Calculated properties

K2IrCl4F2 (space group I4/mmm)
functional: r2SCAN meta-GGA
energy above hull: 21 meV/atom
cohesive energy: 3.49 eV/atom
density: 3.55 g/cm³
formation energy with spin-orbit coupling: -1.756 eV/atom
cohesive energy with spin-orbit coupling: 3.41 eV/atom

orthorhombic Cs1 Li1 S3 U1 (space group Cmcm, #63)
functional: r²SCAN+rVV10
energy above hull: 0.0 meV/atom
cohesive energy: 4.69 eV/atom
density: 4.87 g/cm³
formation energy with spin-orbit coupling: -1.750 eV/atom